crystal	symmetry	theory	ideal switching field [MV/cm]
molybdenum(VI) oxide (MoO₃)	#40	a switching path (energies and Berry phases in r2SCAN+U)	4.7